At the PET-OMat-S (machine-learned potential) level, Ga<sub>4</sub>Sb<sub>4</sub>P<sub>5</sub>As<sub>3</sub> (#25) shows a cell volume of 368.4 Å³ and a number of formula units Z of 1.

At the DFT-HSE06 level, TlBaSb (#186) shows a unit cell volume of 233.6 Å³ and a number of formula units Z of 2.

At the r2SCAN+U level, CuIn3V4O16 (P2/m) shows a cell volume V of 311.8 Å³ and a number of atoms in the cell of 24.

At the MACE-MPA-0 (machine-learned potential) level, ZrSi<sub>3</sub>O<sub>8</sub> (#42) shows a unit-cell volume of 1010 Å³ and a number of atoms in the cell of 48.

According to r2SCAN+rVV10, Ag<sub>2</sub>SrGeS<sub>4</sub> (#31) has a unit cell volume of 375.5 Å³ and a number of atoms in the cell of 16.

According to DFT-PBE, Li3GaIn2O6 (C2/m) has a unit cell volume (24 atoms) of 260.4 Å³.

According to PET-OMat-S (machine-learned potential), ZrInN<sub>2</sub> (#123) has a volume of the conventional unit cell of 51.52 Å³, a number of formula units Z of 1 and a volume per atom of 12.88 Å³.

According to BEEF-vdW, Y2Ru3Ag (R-3m) has a conventional cell volume (hexagonal axes) of 338.8 Å³, a number of formula units Z of 3 and a volume per atom of 18.82 Å³.

At the DFT (LDA) level, tetragonal WSi2 (I4/mmm) shows a volume of the unit cell of 78.82 Å³, a number of atoms in the cell of 6 and a volume per atom of 13.14 Å³.

According to rev-vdW-DF2, rock-salt hafnium(III) nitride (#225) has a volume of the conventional unit cell of 91.82 Å³ and a number of atoms in the cell of 8.

According to DFT-r2SCAN, MgPd6Si4 (P-6m2) has a unit cell volume (11 atoms) of 164.1 Å³.

According to DFT-r2SCAN, Ga<sub>2</sub>CuNiY (#119) has a unit cell volume (10 atoms) of 165.4 Å³.